DFT results

| compound | symmetry | functional | result |
|---|---|---|---|
| SrPbIn4I8 | I-4 | r2SCAN+rVV10 | unit-cell volume (Z = 2) 1056 Å³ |
| ZnSnO3 | R3m, no. 160 | r2SCAN+D3(BJ) | unit-cell volume (hexagonal axes, Z = 3) 184.4 Å³; volume per atom 12.30 Å³ |
| CoSn4 | Ccce | r²SCAN | unit-cell volume (Z = 4) 447.4 Å³ |
| MgPt3 | Pm-3m | r²SCAN | unit-cell volume (Z = 1) 60.56 Å³ |
| TlCuSe2 | I-42d, no. 122 | r²SCAN | unit-cell volume 411.0 Å³; number of formula units Z 4 |
| MnFeCo2 | P4/mmm, no. 123 | r²SCAN | unit-cell volume 45.84 Å³; number of atoms in the cell 4 |
| Fe5Rh2Pt | I4/mmm, no. 139 | r²SCAN | unit-cell volume (Z = 2) 211.5 Å³ |
| Hg2SeS | P1, no. 1 | SCAN+rVV10 | unit-cell volume 309.4 Å³; number of formula units Z 3 |
| HfNi2Zn3 | P6/mmm, no. 191 | r²SCAN | unit-cell volume 82.86 Å³; number of atoms in the cell 6; volume per atom 13.81 Å³ |
| Ag2Mg5Cd3I18 | C2, no. 5 | r2SCAN+rVV10 | unit-cell volume 1945 Å³; number of formula units Z 2 |
| W3Rh5 | Amm2, no. 38 | r2SCAN+SOC | unit-cell volume 229.6 Å³; number of atoms in the cell 16; volume per atom 14.35 Å³ |
| Co5Pt4Ni | Pmmm | MACE-MPA-0 (machine-learned potential) | unit-cell volume (10 atoms) 130.7 Å³; volume per atom 13.07 Å³ |
| Hf2Al2NbN5 | R-3m | HISS | unit-cell volume (hexagonal axes, 30 atoms) 301.9 Å³ |
| Mg4Sn3 | Immm, no. 71 | HISS | unit-cell volume (14 atoms) 326.4 Å³ |
| SnS2 | Pbcn, no. 60 | vdW-DF | unit-cell volume (Z = 4) 300.0 Å³ |
| RaZnH4 | Pnma, no. 62 | r²SCAN | unit-cell volume (Z = 4) 362.4 Å³; volume per atom 15.10 Å³ |
| Rb2Zn2Sb2I | I4/mmm, no. 139 | r²SCAN | unit-cell volume 457.2 Å³; number of atoms in the cell 14 |
| Sc3ZrZn2 | P4/mmm, no. 123 | r²SCAN | unit-cell volume 122.2 Å³; number of atoms in the cell 6 |
| Rb3Ca2F7 | I4/mmm, no. 139 | r²SCAN | unit-cell volume (24 atoms) 450.2 Å³; volume per atom 18.76 Å³ |
| Cu2ZnSiTe2Se2 | P1, no. 1 | HSE | unit-cell volume 193.1 Å³; number of formula units Z 1 |
| YNi3Si2 | P6/mmm, no. 191 | LDA | unit-cell volume (6 atoms) 78.78 Å³; volume per atom 13.13 Å³ |
| Mg2Li | C2/c | HISS | unit-cell volume 261.9 Å³; number of atoms in the cell 12 |
| AgAuIn2O4 | P-6m2 | MACE-MPA-0 (machine-learned potential) | unit-cell volume 124.6 Å³; number of formula units Z 1; volume per atom 15.57 Å³ |
| CaPbTe2 | R-3m | r2SCAN+rVV10 | unit-cell volume (hexagonal axes) 401.9 Å³; number of formula units Z 3 |